DFT-r2SCAN gives HfNiPb (space group F-43m) a calculated smallest valence-to-conduction band separation at the same k-point of 1.45 eV and a calculated SOC-corrected band gap of 0.35 eV.
r²SCAN with HSE06 band edges predicts that crystalline HfV/ZrO2, with 2 interfacial O atoms per nm² (remark: a learned potential made the glass; doubtful) has a Schottky barrier to the valence band of 4.216 eV.
DFT-PBEsol predicts that the (100) surface of GdPd2Si (space group Pnma) (3.7 Å film) has a surface formation energy of 1.62 J/m².
DFT-HSE06 predicts that ullmannite-type BiIrSe has a calculated VBM–CBM gap of 1.21 eV.
r²SCAN+rVV10 gives Li2BeSiTe4 (space group I-4) (T = 300 K) a median mean free path of heat carriers of 83 nm, a median group velocity of heat-carrying phonons of 1.7 km/s and a median τ_ph (heat carriers) of 42 ps.
DFT-r2SCAN gives double perovskite LiBa2OsO6 a μ_0M_s of 0.087 T and a spin polarization at E_F of 93 %.
r²SCAN+rVV10 gives the ZrSiS–monolayer MoSSe (Se side down) interface an unrelaxed work of separation W_sep of 0.297 J/m², an equilibrium interlayer distance d_eq of 3.376 Å, a work function Φ of the contact of 4.866 eV and a vacuum-level shift ΔE_vac upon sheet adsorption of 0.775 eV.
DFT-r2SCAN predicts that glassy Co75B20Cr5 (remark: a learned potential made the glass; this method failed its lab check) has a vibrational thermal conductivity at 300 K of 0.93 W/m·K.